DFT results

Q: What does r2SCAN give for AlAgSeS [Cc] (remark: without LO-TO splitting)?
A: The top zone-centre optical mode is 433 cm⁻¹.

Q: What does SCAN give for Zn7Ta [Fm-3m] (uniaxially strained by -1.5% along [111])?
A: The theoretical energy band gap is 0.00 eV.

Q: What does r2SCAN give for LiH2AsO4 [Pna21]?
A: The lattice vibrational free energy at 50 K is 132 meV atom⁻¹, the lattice vibrational free energy at 100 K is 130 meV atom⁻¹, the lattice vibrational free energy at 200 K is 123 meV atom⁻¹, the lattice vibrational free energy at 298 K is 110 meV atom⁻¹, the lattice vibrational free energy at 600 K is 43 meV atom⁻¹ and the lattice vibrational free energy at 1000 K is -93 meV atom⁻¹.

Task: estimate the r2SCAN+rVV10 result for Fm-3m Rh2P(100) on top of Pm-3m RbCaF3(100), lattice match 2 (remark: this method failed a lab check: work of separation).
Answer: interface separation energy 0.843 J/m2

Q: What does r2SCAN+rVV10 give for P41212 SiO2(001) on top of Fm-3m CaTe(100)?
A: The smallest cross-interface atomic separation is 2.22 Å.

Task: estimate the r2SCAN result for GaCo2Y [R-3m].
Answer: interband imaginary permittivity ε″ at 3 eV 8.1 and interband imaginary permittivity ε″ at 5 eV 6.8

Q: What does r2SCAN+rVV10 shifted to the HSE06 gap give for MgCu2Cs2Br6 [C2/m]?
A: The optical absorption edge at 1 μm⁻¹ (direct transitions only) is 2.87 eV, the theoretical energy difference ΔE (absorption onset minus band gap) is 0.09 eV, the optical absorption edge at 10 μm⁻¹ (direct transitions only) is 4.68 eV, the 589 nm absorption coefficient due to k-conserving transitions is 0.00 per μm and the limiting efficiency of a 0.5-micrometre-thick solar cell based on the direct absorption spectrum is 5.7 %.

Q: What does PET-OMat-S (machine-learned potential) give for a LuB12(001) slab [Fm-3m] (d_slab = 3.7 Å)?
A: The surface energy σ is 3.28 J/m2.